DFT results

Crystal & Symmetry & Case & Functional & Remark & Result \\
\hline
orthorhombic MoB & - & (010)-plane biaxial strain: +0.5% & PBEsol & - & min. optical phonon freq. at Γ (imag. as negative) 203.2 cm^-1 \\
tetragonal MoPt$_2$Zn & P4/mmm & - & r2SCAN & - & density of states N(E) averaged over approximately E$_F$ ± 0.2 eV 0.508 states/eV per atom; mean carrier speed at the Fermi energy 4.979 10⁵ m/s \\
monoclinic InSb$_3$STe$_2$Se$_3$ & Cm & - & PBEsol+D3(BJ) & doubtful: it includes the strain energy of another functional's geometry & ΔH$_{mix}$ relative to InSb$_3$STe$_5$ (Cm) and InSb$_3$SSe$_5$ (Cm) -3.181 meV per atom \\
monoclinic Mg$_4$PdAg$_5$ & C2/m & - & r2SCAN & - & EFG V$_{zz}$ (Pd) -5.77 ×10²¹ V/m²; Pd-site field-gradient asymmetry parameter 0.08; unsigned quadrupole coupling constant (QCC) of Pd 92.0 MHz; highest NQR transition frequency for Pd 27.6 MHz \\
Rb6Br5F & C2/m & - & r2SCAN+rVV10 & - & hole band mass in a direction inclined at 7° to [100] 3.9 mₑ; hole effective mass along the b axis 4.2 mₑ; valence-band hole effective mass at an angle of 7° to the reciprocal axis c* 5.8 mₑ \\
ScTiGa6 & P4/mmm & - & r2SCAN & - & lightness in the CIE L*a*b* color space 83; redness (a*) -3; colour coordinate b* 2; chroma in the CIE L*a*b* colour space 4 \\
trigonal LaY$_3$Pt$_8$ & P3m1 & - & r2SCAN & - & bare intraband plasma frequency ħω_p 2.71 eV; minimum principal-axis bare plasma energy ħω_p,min 2.34 eV; α$_s$ (opaque sample) 42 %; T$_{vis}$ of a 10 nm film 20 %; hyperbolic window width 0.00 eV; average imaginary part of the interband relative permittivity (800–2500 nm) 45 \\
orthorhombic Cd$_3$STe$_2$ & Imm2 & (001)-plane biaxial strain: -1% & PBEsol & - & E$_{strained}$ − E$_{unstrained}$ 0.963 meV per atom; direction-averaged in-plane stress σ$_{ip}$ (positive for tension) -0.435 GPa \\
Sr2CaWO6 & I4/m & holes & HSE06 + SOC & - & peak thermoelectric power factor per relaxation time at 300 K 28 ×10¹⁰ W/(m K² s); peak thermoelectric power factor per relaxation time at 600 K 32 ×10¹⁰ W/(m K² s); peak thermoelectric power factor per relaxation time at 900 K 34 ×10¹⁰ W/(m K² s) \\
tetragonal MnGa$_2$S$_4$ & I$\bar{4}$ & - & r2SCAN and HSE06 & signs depend on the cell's orientation & piezoelectric tensor component e$_{14}$ -0.10 C/m2; piezoelectric tensor component e$_{15}$ 0.00 C/m2; piezoelectric tensor component e$_{31}$ -0.03 C/m2; piezoelectric tensor component e$_{36}$ -0.19 C/m2 \\
tetragonal CaRhO$_3$ & I4/m & - & r2SCAN & - & average volume per atom 11.6 Å^3/atom \\
rhombohedral CuGePS & R3m & conduction-band electrons & HSE06 + SOC & - & S (600 K, doping 1e+18 cm⁻³) -549 μV K⁻¹; S (600 K, doping 1e+19 cm⁻³) -369 μV K⁻¹; S (600 K, doping 1e+20 cm⁻³) -185 μV K⁻¹; S (600 K, doping 1e+21 cm⁻³) -69 μV K⁻¹ \\